{"formula": "SrRh2SiAs", "sg": "I4mm, no. 107", "xc": "r2SCAN", "interband ε2 (0.5 eV)": 40, "interband ε2 (0.75 eV)": 27, "interband ε2 (1 eV)": 22, "interband ε2 (1.25 eV)": 16, "interband ε2 (1.5 eV)": 15, "interband ε2 (2 eV)": 16}
{"formula": "Y4N3F", "sg": "Cmmm, no. 65", "xc": "r2SCAN", "interband ε2 (3 eV)": 2.2, "interband ε2 (5 eV)": 3.8}
{"formula": "IrPdAl4", "sg": "C2/m, no. 12", "xc": "r2SCAN", "interband ε2 (0.5 eV)": 16, "interband ε2 (0.75 eV)": 17, "interband ε2 (1 eV)": 19, "interband ε2 (1.25 eV)": 16, "interband ε2 (1.5 eV)": 17, "interband ε2 (2 eV)": 18}
{"formula": "Mg3PtAg", "sg": "Cmcm, no. 63", "xc": "r2SCAN", "interband ε2 (0.5 eV)": 100, "interband ε2 (0.75 eV)": 56, "interband ε2 (1 eV)": 26, "interband ε2 (1.25 eV)": 14, "interband ε2 (1.5 eV)": 11, "interband ε2 (2 eV)": 11}
{"formula": "RhPt6Zn", "sg": "P4/mmm", "xc": "r2SCAN", "interband ε2 (0.5 eV)": 110, "interband ε2 (0.75 eV)": 73, "interband ε2 (1 eV)": 58, "interband ε2 (1.25 eV)": 47, "interband ε2 (1.5 eV)": 41, "interband ε2 (2 eV)": 24}
{"formula": "Mg5In8Sn", "sg": "I-4, no. 82", "xc": "r2SCAN", "interband ε2 (0.5 eV)": 191, "interband ε2 (0.75 eV)": 133, "interband ε2 (1 eV)": 92, "interband ε2 (1.25 eV)": 63, "interband ε2 (1.5 eV)": 46, "interband ε2 (2 eV)": 25}
{"formula": "Ir6Zn5Sn", "sg": "Immm, no. 71", "xc": "r2SCAN", "interband ε2 (3 eV)": 12, "interband ε2 (5 eV)": 5.5}
{"formula": "CrB-type yttrium monosilicide", "sg": "Cmcm, no. 63", "xc": "r2SCAN", "interband ε2 (3 eV)": 14, "interband ε2 (5 eV)": 8.7}
{"formula": "ScZnAl", "sg": "P63/mmc", "xc": "r2SCAN", "interband ε2 (3 eV)": 11, "interband ε2 (5 eV)": 12}
{"formula": "Ti4Ir3Pd", "sg": "Pmma, no. 51", "xc": "r2SCAN", "interband ε2 (3 eV)": 20, "interband ε2 (5 eV)": 13}
{"formula": "Hf2Rh2Sn", "sg": "P4/mbm, no. 127", "xc": "r2SCAN", "interband ε2 (0.5 eV)": 51, "interband ε2 (0.75 eV)": 51, "interband ε2 (1 eV)": 45, "interband ε2 (1.25 eV)": 45, "interband ε2 (1.5 eV)": 27, "interband ε2 (2 eV)": 16}
{"formula": "Tb2Ni2Al", "sg": "Immm, no. 71", "xc": "r2SCAN", "interband ε2 (3 eV)": 11, "interband ε2 (5 eV)": 5.8}
{"formula": "Y2Ag3Sn", "sg": "Fmmm, no. 69", "xc": "r2SCAN", "interband ε2 (3 eV)": 8.1, "interband ε2 (5 eV)": 7.4}
{"formula": "Ta8CN7", "sg": "Fm-3m", "xc": "r2SCAN", "interband ε2 (3 eV)": 3.7, "interband ε2 (5 eV)": 3.9}
{"formula": "CuAlTiS4", "sg": "Imma", "xc": "r2SCAN", "interband ε2 (0.5 eV)": 6.0, "interband ε2 (0.75 eV)": 5.6, "interband ε2 (1 eV)": 5.9, "interband ε2 (1.25 eV)": 10, "interband ε2 (1.5 eV)": 14, "interband ε2 (2 eV)": 8.5}
{"formula": "Ni5AlP", "sg": "P4/mmm", "xc": "r2SCAN", "interband ε2 (3 eV)": 10, "interband ε2 (5 eV)": 6.7}